Calculated properties

r2SCAN predicts that Sc3Ru3AsP2 (space group P-62m) has an As 4p orbital occupancy per atom of 3.4, a band center ε_4p − EF of occupied As states of -5.32 eV, a P 3p orbital occupancy per atom of 3.9 and a band center ε_3p − EF of occupied P states of -4.34 eV.
r2SCAN+U predicts that CrTiF6 (space group C2/m) has a Cr 3d orbital occupancy per atom of 3.8, a mean energy of the filled chromium 3d states measured from the valence band edge of -4.18 eV, a Ti 3d orbital occupancy per atom of 1.9, a mean energy of the filled titanium 3d states measured from the valence band edge of -3.69 eV, a F 2p orbital occupancy per atom of 5.6 and a mean energy of the filled fluorine 2p states measured from the valence band edge of -5.87 eV.
r2SCAN gives CaLa2Al (space group P4/mmm) a La 5d orbital occupancy per atom of 2.4, a band center ε_5d − EF of occupied La states of -1.18 eV, a La 4f orbital occupancy per atom of 0.1, a band center ε_4f − EF of occupied La states of -0.82 eV, an Al 3p orbital occupancy per atom of 1.9 and a band center ε_3p − EF of occupied Al states of -1.46 eV.
r2SCAN gives LiSnF3 (space group R3m) a Sn 5s orbital occupancy per atom of 1.7, a mean energy of the filled tin 5s states measured from the valence band edge of -2.96 eV, a Sn 5p orbital occupancy per atom of 0.9, a mean energy of the filled tin 5p states measured from the valence band edge of -3.15 eV, a F 2p orbital occupancy per atom of 5.7 and a mean energy of the filled fluorine 2p states measured from the valence band edge of -3.60 eV.
r2SCAN predicts that CsLu2Cu3Se5 (space group Cmcm) has a Cs 5p orbital occupancy per atom of 6.0, a mean energy of the filled cesium 5p states measured from the valence band edge of -8.71 eV, a Lu 5d orbital occupancy per atom of 2.0, a Lu 4f orbital occupancy per atom of 14, a mean energy of the filled lutetium 4f states measured from the valence band edge of -5.20 eV and a Cu 3d orbital occupancy per atom of 9.8.
r2SCAN+rVV10 predicts that FrHfCl14 (space group P1) has a Hf 5d orbital occupancy per atom of 2.4, a Cl 3p orbital occupancy per atom of 5.1 and a band center ε_3p − EF of occupied Cl states of -1.96 eV.
r2SCAN+rVV10 gives C11H10Cl2N2NiO (space group P-1) a C 2p orbital occupancy per atom of 2.7, a mean energy of the filled carbon 2p states measured from the valence band edge of -5.47 eV, an O 2p orbital occupancy per atom of 4.1, a mean energy of the filled oxygen 2p states measured from the valence band edge of -5.59 eV, a Cl 3p orbital occupancy per atom of 5.6 and a mean energy of the filled chlorine 3p states measured from the valence band edge of -2.29 eV.
r2SCAN predicts that Ni6Rh5Cu (space group Cmmm) has a Ni 3d orbital occupancy per atom of 8.7, a band center ε_3d − EF of occupied Ni states of -2.25 eV, a Rh 4d orbital occupancy per atom of 8.3, a band center ε_4d − EF of occupied Rh states of -3.01 eV, a Cu 3d orbital occupancy per atom of 9.7 and a band center ε_3d − EF of occupied Cu states of -2.80 eV.
r2SCAN predicts that Cu2Zn3Ga (space group C2/m) has a Cu 3d orbital occupancy per atom of 9.8, a band center ε_3d − EF of occupied Cu states of -3.80 eV, a Zn 3d orbital occupancy per atom of 10, a band center ε_3d − EF of occupied Zn states of -7.96 eV, a Ga 4s orbital occupancy per atom of 1.5 and a band center ε_4s − EF of occupied Ga states of -7.02 eV.
r2SCAN gives Sc2ZnSn (space group P4/mmm) a Sc 3d orbital occupancy per atom of 2.0, a band center ε_3d − EF of occupied Sc states of -1.64 eV, a Zn 3d orbital occupancy per atom of 10, a band center ε_3d − EF of occupied Zn states of -7.34 eV, a Sn 5s orbital occupancy per atom of 1.5 and a band center ε_5s − EF of occupied Sn states of -8.02 eV.
r2SCAN predicts that BaScPt2Al (space group I-4m2) has a Ba 5p orbital occupancy per atom of 5.9, a band center ε_5p − EF of occupied Ba states of -13.47 eV, a Sc 3d orbital occupancy per atom of 1.8, a band center ε_3d − EF of occupied Sc states of -2.90 eV, a Pt 5d orbital occupancy per atom of 9.1 and a band center ε_5d − EF of occupied Pt states of -3.69 eV.
r2SCAN predicts that CoSn3 (space group P21/m) has a Co 3d orbital occupancy per atom of 8.0, a band center ε_3d − EF of occupied Co states of -2.00 eV, a Sn 5s orbital occupancy per atom of 1.5, a band center ε_5s − EF of occupied Sn states of -7.61 eV, a Sn 5p orbital occupancy per atom of 2.6 and a band center ε_5p − EF of occupied Sn states of -3.76 eV.
r2SCAN predicts that Sc3Ir2Zn (space group Cmmm) has a Sc 3d orbital occupancy per atom of 2.0, a band center ε_3d − EF of occupied Sc states of -2.41 eV, an Ir 5d orbital occupancy per atom of 8.1, a band center ε_5d − EF of occupied Ir states of -2.87 eV, a Zn 3d orbital occupancy per atom of 9.9 and a band center ε_3d − EF of occupied Zn states of -7.41 eV.
r2SCAN gives Li2PdO2 (space group Immm) a Pd 4d orbital occupancy per atom of 8.6, a mean energy of the filled palladium 4d states measured from the valence band edge of -2.23 eV, an O 2p orbital occupancy per atom of 5.2 and a mean energy of the filled oxygen 2p states measured from the valence band edge of -3.58 eV.
r2SCAN predicts that AgCu3V4O12 (space group Im-3) has an O 2p orbital occupancy per atom of 4.9 and a band center ε_2p − EF of occupied O states of -4.60 eV.
r2SCAN gives Sc2Rh5CuB2 (space group P4/mbm) a B 2p orbital occupancy per atom of 2.5 and a band center ε_2p − EF of occupied B states of -4.44 eV.
r2SCAN gives CaNi3Sn2 (space group P6_3/mmc) a Ni 3d orbital occupancy per atom of 9.0, a band center ε_3d − EF of occupied Ni states of -1.69 eV, a Sn 5s orbital occupancy per atom of 1.6, a band center ε_5s − EF of occupied Sn states of -7.86 eV, a Sn 5p orbital occupancy per atom of 3.3 and a band center ε_5p − EF of occupied Sn states of -3.05 eV.
r2SCAN gives YAg2SbS4 (space group P2/m) an Ag 4d orbital occupancy per atom of 9.9, a mean energy of the filled silver 4d states measured from the valence band edge of -3.70 eV, an Y 4d orbital occupancy per atom of 1.8, a Sb 5s orbital occupancy per atom of 1.9, a mean energy of the filled antimony 5s states measured from the valence band edge of -8.63 eV and a Sb 5p orbital occupancy per atom of 2.3.
r2SCAN+U+rVV10 predicts that Sr2CoO2Br2 (space group I4/mmm) has a Co 3d orbital occupancy per atom of 7.2, a mean energy of the filled cobalt 3d states measured from the valence band edge of -2.90 eV, an O 2p orbital occupancy per atom of 5.3, a mean energy of the filled oxygen 2p states measured from the valence band edge of -2.49 eV, a Br 4p orbital occupancy per atom of 5.7 and a mean energy of the filled bromine 4p states measured from the valence band edge of -3.19 eV.
r2SCAN predicts that BaAg2Zn4 (space group I4/mmm) has a Ba 5p orbital occupancy per atom of 6.0, a band center ε_5p − EF of occupied Ba states of -13.54 eV, an Ag 4d orbital occupancy per atom of 9.9, a band center ε_4d − EF of occupied Ag states of -4.84 eV, a Zn 3d orbital occupancy per atom of 10 and a band center ε_3d − EF of occupied Zn states of -7.49 eV.
r2SCAN gives Mg3RhAu2Ga3 (space group P-62m) a Rh 4d orbital occupancy per atom of 8.5, a band center ε_4d − EF of occupied Rh states of -2.77 eV, an Au 5d orbital occupancy per atom of 9.7, a band center ε_5d − EF of occupied Au states of -5.38 eV, a Ga 4s orbital occupancy per atom of 1.4 and a band center ε_4s − EF of occupied Ga states of -6.58 eV.
r2SCAN+U predicts that A-site-ordered perovskite PrCu3Ru4O12 has a Pr 5d orbital occupancy per atom of 1.2, a band center ε_5d − EF of occupied Pr states of -4.97 eV, a Cu 3d orbital occupancy per atom of 9.3, a band center ε_3d − EF of occupied Cu states of -4.06 eV, a Ru 4d orbital occupancy per atom of 6.0 and a band center ε_4d − EF of occupied Ru states of -3.64 eV.
r2SCAN gives Sc2RhPdAl4 (space group Amm2) an Al 3p orbital occupancy per atom of 2.3 and a band center ε_3p − EF of occupied Al states of -3.00 eV.
r2SCAN gives Hf2AsPS2 (space group Imm2) a Hf 5d orbital occupancy per atom of 2.9, an As 4s orbital occupancy per atom of 1.6, a band center ε_4s − EF of occupied As states of -10.95 eV, an As 4p orbital occupancy per atom of 3.5, a band center ε_4p − EF of occupied As states of -3.15 eV and a P 3p orbital occupancy per atom of 3.7.